Mg₂(BO₃)F [Pnma]
functional: DFT-r2SCAN
electronic permittivity: 2.53
lowest optical vibration at Γ: 100 cm⁻¹
highest vibration at Γ, with the longitudinal shift: 1466 cm⁻¹

La₆SbAs₃P₂ [C2/m]
functional: r²SCAN+rVV10
wavelength (dip in reflectance): 520 nm
reflectance (dip in reflectance): 31 %

Ti3PdC [Imma]
functional: DFT-r2SCAN
absorption of a small sphere in water (400 to 700 nm): 13 μm²/μm³
absorption of a small sphere in water (700 to 1350 nm): 5.4 μm²/μm³

FeP₂ [I4/mcm]
functional: HISS
remark: without LO-TO splitting
highest zone-center phonon frequency: 458 cm-1

Ti₂MoFe₅B₂ [P4/mbm]
functional: DFT-r2SCAN
remark: metallic, and in good metals electrons carry most of the heat
bulk over shear modulus: 1.61
longitudinal sound speed: 8.08 km/s
transverse sound speed: 4.70 km/s
mean sound speed: 5.22 km/s
Debye temperature: 706 K
minimum lattice thermal conductivity: 2.0 W/(m K)

Sr4Bi2O9 [P21/c], Bi on Sr's site, site 4e at 0.16 0.0 0.67
functional: r²SCAN with HSE06 band edges
remark: further charges may be stable
transition level above valence band (+3/+1): 1.55 eV

BaSr₃Zr₄O₁₂ [Pm], electron carriers
functional: r²SCAN + spin-orbit coupling
highest power factor over relaxation time (with a coefficient of at least 100 microvolt per K, 300 K): 12 ×10¹⁰ W/(m K² s)

C6H7ClIN [Pca21]
functional: r²SCAN+rVV10
formation energy: -0.1 eV/atom

open-framework Si (Si24), electron carriers
functional: HSE06 + spin-orbit coupling
Seebeck coefficient at 300 K (doping 1e+18 per cm³): -518 μV/K
Seebeck coefficient at 300 K (doping 1e+19 per cm³): -320 μV/K
Seebeck coefficient at 300 K (doping 1e+20 per cm³): -130 μV/K
Seebeck coefficient at 300 K (doping 1e+21 per cm³): -33 μV/K

SiN₀.₅₃₈ glass (density 2.564 g/cm³)
functional: r²SCAN+rVV10
remark: a learned potential made the glass; this method failed its lab check; its conductivities tend to be low
Allen-Feldman thermal conductivity at 300 K: 0.913 W/(m K)
thermal diffusivity at 300 K: 0.498 mm²/s

ScSb3Te6 [R-3m], holes
functional: r²SCAN + spin-orbit coupling
remark: The undoped crystal's own electrons and holes change the coefficient by 10 μV/K or more up to 10¹⁸ per cm³ at 600 K and up to 10¹⁹ at 900 K, and the second set's often at heavier doping and lower temperature too. Those values, of which some even have their sign reversed, hang on the gap, and on giving electrons and holes the same relaxation time. r2SCAN usually makes a gap too narrow. HSE06 gives these bands a gap of 0.87 eV
Seebeck coefficient at 600 K (doping 1e+18 per cm³): 535 μV/K
Seebeck coefficient at 600 K (doping 1e+19 per cm³): 453 μV/K
Seebeck coefficient at 600 K (doping 1e+20 per cm³): 264 μV/K
Seebeck coefficient at 600 K (doping 1e+21 per cm³): 92 μV/K

W₄MoO₁₂ [P1]
functional: r²SCAN+U
energy above hull: 127 meV/atom
density: 7.99 g/cm³